r2SCAN+rVV10 predicts that monoclinic C7H5ClO2Ru in P21/c, #14 has an electron effective mass m* of 13.00 m0.
r2SCAN+rVV10 predicts that monoclinic Ca3DyAs3 in Cc, #9 has an electron effective mass m* of 1.50 m0.
r2SCAN+rVV10 predicts that monoclinic KNaAuP in P21/m, #11 has an electron effective mass m* of 0.21 m0.
DFT-r2SCAN predicts that ScO2 in C2/m (-1.2% biaxial strain in the (001) plane) has an electron effective mass m* of 1.50 m0.
DFT-r2SCAN predicts that rhombohedral AgRuF6 in R-3, #148 has an electron effective mass m* of 6.50 m0.
r2SCAN+U predicts that Na4NiRuO6 in C2 has an electron effective mass m* of 15.00 m0.
LAK gives tetragonal CdGeN2 in I-42d, #122 an electron effective mass m* of 0.14 m0.
optPBE-vdW predicts that Sr4TeSe3 in R-3m has an electron effective mass m* of 0.39 m0.
DFT-r2SCAN predicts that monoclinic Ca2Ag2F7 in C2/m, #12 has an electron effective mass m* of 15.00 m0.
r2SCAN+rVV10 predicts that C6H5NS4 in P21/c has an electron effective mass m* of 7.00 m0.
r2SCAN+U predicts that triclinic Mg2ScWO6 in P1, #1 has an electron effective mass m* of 5.70 m0.
DFT-r2SCAN gives orthorhombic Cu2Cr3TaS8 in Pmna, #53 an electron effective mass m* of 0.63 m0.
DFT-r2SCAN predicts that CsSeO3F in P21/c has an electron effective mass m* of 0.74 m0.
DFT-r2SCAN gives ZnNbVO6 in Cm (remark: doubtful) an electron effective mass m* of 2.42 m0.
DFT-HSE06 predicts that cubic ScRhS in F-43m, #216 has an electron effective mass m* of 0.11 m0.
r2SCAN+rVV10 gives rhombohedral SrReCl6 in R-3, #148 an electron effective mass m* of 5.10 m0.
r2SCAN+U+rVV10 gives TlCo2SbCl8 in C2/m an electron effective mass m* of 11.00 m0.
DFT-r2SCAN predicts that rhombohedral Fr2KAl3F12 in R-3m, #166 has an electron effective mass m* of 0.46 m0.
r2SCAN+rVV10 gives triclinic AgRuBrCl6 in P1, #1 an electron effective mass m* of 2.30 m0.
DFT (LDA) gives orthorhombic MgCd2Zn3Te6 in Pmm2, #25 an electron effective mass m* of 0.08 m0.
r2SCAN+rVV10 predicts that Na3La2PuTe6 in C2/m has an electron effective mass m* of 22.00 m0.
r2SCAN+rVV10 predicts that tetragonal CsAl(NH2)4 in P4/n, #85 has an electron effective mass m* of 0.41 m0.
DFT-r2SCAN predicts that orthorhombic SrAgScSe3 in Pnma, #62 has an electron effective mass m* of 1.10 m0.
DFT-r2SCAN gives Ca6Mg5Al2Si11O36 in P1 an electron effective mass m* of 0.47 m0.